{"formula": "ZrTi2Fe2Rh3Sn3", "sg": "P3m1", "xc": "DFT-r2SCAN", "average volume per atom [Å^3/atom]": 16.7}